Computed values

Formula & Space group & Case & Method & Result \\
\hline
AgBiSn2Te4 & P2/m & - & r2SCAN+rVV10 & average volume per atom 30.3 Å³/atom \\
InZr$_4$SiN$_2$ & No. 187 & - & DFT-r2SCAN & density of states within about 0.2 eV of the Fermi energy 0.380 states/eV per atom \\
RhSrO$_3$ & No. 62 & double counting: following, bands: r2scan, kelvin: 600 & r2SCAN+DMFT at 600 K, paramagnetic & DMFT spectral gap in the paramagnetic state 0.0 eV; effective mass enhancement from dynamical mean-field theory 1.22; γ$_{DMFT}$ per f.u. 8.6 mJ/(mol K²); largest long-lived local moment along one axis in paramagnetic DMFT 0.23 Bohr magnetons; maximum DMFT instantaneous local moment √⟨m_z²⟩ 1.35 Bohr magnetons \\
Th$_2$KCs$_3$S$_6$ & No. 12 & - & r2SCAN+rVV10 & distance between the nearest thorium and sulfur atoms 2.62 Å; distance between the nearest potassium and sulfur atoms 3.13 Å; distance between the nearest cesium and sulfur atoms 3.37 Å \\